According to r2SCAN with spin–orbit coupling, electron transport in monoclinic Ba2GeO2S2 (P2_1/m) has a Seebeck coefficient (1e+18 cm⁻³ doping, 900 K) of -604 uV/K, a Seebeck coefficient (1e+19 cm⁻³ doping, 900 K) of -407 uV/K, a Seebeck coefficient (1e+20 cm⁻³ doping, 900 K) of -220 uV/K and a Seebeck coefficient (1e+21 cm⁻³ doping, 900 K) of -93 uV/K.

According to r2SCAN with spin–orbit coupling, electron transport in NASICON-type KSn2(PO4)3 has a Seebeck coefficient (1e+18 cm⁻³ doping, 900 K) of -558 uV/K, a Seebeck coefficient (1e+19 cm⁻³ doping, 900 K) of -361 uV/K and a Seebeck coefficient (1e+20 cm⁻³ doping, 900 K) of -175 uV/K.

At the HSE06 with spin–orbit coupling level, electron transport in trigonal barium copper tin sulfide BaCu2SnS4 (P3_121) shows a Seebeck coefficient (1e+18 cm⁻³ doping, 900 K) of -452 uV/K, a Seebeck coefficient (1e+19 cm⁻³ doping, 900 K) of -259 uV/K and a Seebeck coefficient (1e+20 cm⁻³ doping, 900 K) of -103 uV/K.

At the HSE06 with spin–orbit coupling level, electron transport in trigonal gallium aluminum oxide Ga2Al4O9 (P-3c1) shows a Seebeck coefficient (1e+18 cm⁻³ doping, 900 K) of -509 uV/K, a Seebeck coefficient (1e+19 cm⁻³ doping, 900 K) of -313 uV/K and a Seebeck coefficient (1e+20 cm⁻³ doping, 900 K) of -136 uV/K.

According to r2SCAN with spin–orbit coupling, electron transport in hexagonal Sm-Ag-Pb compound SmAgPb (P6_3mc) (remark: The undoped crystal's own electrons and holes change the coefficient by 10 μV/K or more up to 10²¹ per cm³ at 300 K, up to 10²¹ at 600 K and up to 10²¹ at 900 K, and the second set's often at heavier doping and lower temperature too. Those values hang on the overlap, and on giving electrons and holes the same relaxation time. r2SCAN can close a real gap. In the DFT code and without spin-orbit coupling, HSE06 gives these bands no gap) has a Seebeck coefficient (1e+18 cm⁻³ doping, 900 K) of -32 uV/K, a Seebeck coefficient (1e+19 cm⁻³ doping, 900 K) of -33 uV/K, a Seebeck coefficient (1e+20 cm⁻³ doping, 900 K) of -36 uV/K and a Seebeck coefficient (1e+21 cm⁻³ doping, 900 K) of -48 uV/K.

At the r2SCAN with spin–orbit coupling level, electron transport in tetragonal Li2TeO4 (P4_122) shows a Seebeck coefficient (1e+18 cm⁻³ doping, 900 K) of -580 uV/K, a Seebeck coefficient (1e+19 cm⁻³ doping, 900 K) of -383 uV/K, a Seebeck coefficient (1e+20 cm⁻³ doping, 900 K) of -195 uV/K and a Seebeck coefficient (1e+21 cm⁻³ doping, 900 K) of -58 uV/K.

According to r2SCAN with spin–orbit coupling, electrons in Sr3Ga2O6 (I4/mmm) has a Seebeck coefficient (1e+18 cm⁻³ doping, 900 K) of -539 uV/K, a Seebeck coefficient (1e+19 cm⁻³ doping, 900 K) of -343 uV/K and a Seebeck coefficient (1e+20 cm⁻³ doping, 900 K) of -162 uV/K.

According to HSE06 with spin–orbit coupling, electron transport in monoclinic Sn(SO3)2 (P2_1/c) has a Seebeck coefficient (1e+18 cm⁻³ doping, 900 K) of -685 uV/K, a Seebeck coefficient (1e+19 cm⁻³ doping, 900 K) of -487 uV/K, a Seebeck coefficient (1e+20 cm⁻³ doping, 900 K) of -291 uV/K and a Seebeck coefficient (1e+21 cm⁻³ doping, 900 K) of -116 uV/K.

At the r2SCAN with spin–orbit coupling level, p-type transport in cubic terbium titanium oxide Tb2Ti2O7 (Fd-3m) shows a Seebeck coefficient (1e+18 cm⁻³ doping, 900 K) of 808 uV/K, a Seebeck coefficient (1e+19 cm⁻³ doping, 900 K) of 610 uV/K, a Seebeck coefficient (1e+20 cm⁻³ doping, 900 K) of 412 uV/K and a Seebeck coefficient (1e+21 cm⁻³ doping, 900 K) of 212 uV/K.

At the HSE06 with spin–orbit coupling level, p-type transport in rhombohedral CdInSbS (R3m) shows a Seebeck coefficient (1e+18 cm⁻³ doping, 900 K) of 8 uV/K, a Seebeck coefficient (1e+19 cm⁻³ doping, 900 K) of 88 uV/K and a Seebeck coefficient (1e+20 cm⁻³ doping, 900 K) of 132 uV/K.

According to r2SCAN with spin–orbit coupling, p-type transport in rhombohedral barium vanadium sulfide Ba3V2S8 (R-3m) has a Seebeck coefficient (1e+18 cm⁻³ doping, 900 K) of 728 uV/K, a Seebeck coefficient (1e+19 cm⁻³ doping, 900 K) of 533 uV/K, a Seebeck coefficient (1e+20 cm⁻³ doping, 900 K) of 338 uV/K and a Seebeck coefficient (1e+21 cm⁻³ doping, 900 K) of 162 uV/K.

According to HSE06 with spin–orbit coupling, electrons in SrY2Si3O10 (P-1) has a Seebeck coefficient (1e+18 cm⁻³ doping, 900 K) of -542 uV/K, a Seebeck coefficient (1e+19 cm⁻³ doping, 900 K) of -345 uV/K and a Seebeck coefficient (1e+20 cm⁻³ doping, 900 K) of -161 uV/K.

According to HSE06 with spin–orbit coupling, p-type transport in orthorhombic BaLaAgSeS2 (Cmcm) has a Seebeck coefficient (1e+18 cm⁻³ doping, 900 K) of 694 uV/K, a Seebeck coefficient (1e+19 cm⁻³ doping, 900 K) of 496 uV/K, a Seebeck coefficient (1e+20 cm⁻³ doping, 900 K) of 304 uV/K and a Seebeck coefficient (1e+21 cm⁻³ doping, 900 K) of 135 uV/K.

At the HSE06 level, p-type transport in NaCl-type TmP shows a Seebeck coefficient (1e+18 cm⁻³ doping, 900 K) of -15 uV/K, a Seebeck coefficient (1e+19 cm⁻³ doping, 900 K) of -14 uV/K, a Seebeck coefficient (1e+20 cm⁻³ doping, 900 K) of -9 uV/K and a Seebeck coefficient (1e+21 cm⁻³ doping, 900 K) of 37 uV/K.

According to HSE06 with spin–orbit coupling, electron transport in monoclinic cesium tin selenide Cs2SnSe3 (C2/m) has a Seebeck coefficient (1e+18 cm⁻³ doping, 900 K) of -693 uV/K, a Seebeck coefficient (1e+19 cm⁻³ doping, 900 K) of -495 uV/K, a Seebeck coefficient (1e+20 cm⁻³ doping, 900 K) of -301 uV/K and a Seebeck coefficient (1e+21 cm⁻³ doping, 900 K) of -125 uV/K.

According to HSE06 with spin–orbit coupling, p-type transport in orthorhombic Ag2CdSnTe2Se2 (Fmm2) has a Seebeck coefficient (1e+18 cm⁻³ doping, 900 K) of -69 uV/K, a Seebeck coefficient (1e+19 cm⁻³ doping, 900 K) of 317 uV/K, a Seebeck coefficient (1e+20 cm⁻³ doping, 900 K) of 256 uV/K and a Seebeck coefficient (1e+21 cm⁻³ doping, 900 K) of 113 uV/K.